Simulation summary

crystal, symmetry, method, remark, result
neodymium monoantimonide, Fm-3m, r2SCAN meta-GGA, -, cell volume V 262.2 Å³; number of atoms in the cell 8
BaCu2Al3, P6/mmm, BLYP, -, cell volume V (Z = 1) 123.7 Å³
AlGe2TaO6, Fm-3m, MACE-MPA-0 (machine-learned potential), -, volume of the unit cell (40 atoms) 464.4 Å³
NaCl-type lanthanum monotelluride, -, DFT (PBE), -, conventional cell volume 272.1 Å³; number of atoms in the cell 8
TiIrCoAl, F-43m, r2SCAN+rVV10, -, volume of the unit cell 213.5 Å³; number of atoms in the cell 16; volume per atom 13.34 Å³
W3Re2, R-3m, optB86b-vdW, -, unit-cell volume (hexagonal axes) 231.8 Å³; number of atoms in the cell 15
Cu2C3S3, P-1, PET-MAD-S 1.6 (machine-learned potential), -, unit cell volume 236.1 Å³; number of formula units Z 2; volume per atom 14.76 Å³
W2FePt, I4/mmm, r2SCAN meta-GGA, -, conventional cell volume (Z = 2) 116.6 Å³
YGaH6, Fm-3m, AM05, -, volume of the conventional unit cell (32 atoms) 462.8 Å³; volume per atom 14.46 Å³
CuAu14Zn, Amm2, r2SCAN meta-GGA, -, unit cell volume (Z = 2) 545.0 Å³
LiNbS3, R-3, HSE06 hybrid DFT, -, "cell volume (hexagonal axes, Z = 6) 590.3 Å³"
Li2ZnCdAs2, P-4m2, DFT (PBEsol), -, cell volume 111.4 Å³; number of formula units Z 1; volume per atom 18.57 Å³
K4Sr2Sb2O, I4/mmm, r2SCAN meta-GGA, -, volume of the conventional unit cell (Z = 2) 549.4 Å³; volume per atom 30.52 Å³
FePtNi3, I4mm, EAM (force field), -, cell volume V 115.6 Å³; number of formula units Z 2; volume per atom 11.56 Å³
Sr2MgMoO6, I4/m, r2SCAN meta-GGA, -, volume of the conventional unit cell 246.0 Å³; number of atoms in the cell 20; volume per atom 12.30 Å³
chromous fluoride, P2_1/c, revPBE, -, unit cell volume (6 atoms) 92.22 Å³
CaCu5, F-43m, SOGGA, -, cell volume 333.9 Å³; number of atoms in the cell 24
Zr5Pb3Ge, P63/mcm, r2SCAN meta-GGA, -, cell volume (Z = 2) 399.6 Å³
zinc tungsten oxide, I4_1/a, N12, -, unit cell volume 267.9 Å³; number of atoms in the cell 24
SrMn2F6, P-31m, r2SCAN+U, -, cell volume V 137.5 Å³; number of formula units Z 1
C6H6BrFeNO3S2, P2_1/c, r2SCAN+rVV10, -, volume of the unit cell 1062 Å³; number of atoms in the cell 80
manganese mononitride, F-43m, r2SCAN+rVV10, -, conventional cell volume 86.80 Å³; number of atoms in the cell 8
Ga2AsBi, P-4m2, PET-OMat-S (machine-learned potential), -, cell volume (4 atoms) 114.2 Å³
PuIn2, P6/mmm, HSE06 hybrid DFT, not the ground state; doubtful: it relaxed to a cell whose proportions differ from the given one's by over 8%, conventional cell volume 78.17 Å³; number of atoms in the cell 3
LiBiInO4, Imma, r2SCAN meta-GGA, -, volume of the unit cell 399.6 Å³; number of atoms in the cell 28
CsKCaBrI3, Imm2, HSE06 hybrid DFT, -, cell volume 657.7 Å³; number of formula units Z 2
BiSb3S4Te2, Pm, HSE06+D3(BJ), -, conventional cell volume 261.2 Å³; number of atoms in the cell 10; volume per atom 26.12 Å³
zinc-blende TiC, F-43m, GFN1-xTB (tight binding), -, unit cell volume (Z = 4) 95.75 Å³
Ba2Mn2O5, Pbam, r2SCAN+U+rVV10, -, cell volume V (18 atoms) 250.7 Å³
K3Nb2AsSe11, Cc, DFT-LDA, -, volume of the conventional unit cell (Z = 4) 1729 Å³
B2 CoGa, Pm-3m, SevenNet-l3i5 (machine-learned potential), -, cell volume (2 atoms) 23.98 Å³
Ti2SiGe, Pmmm, LAK, -, cell volume 62.38 Å³; number of atoms in the cell 4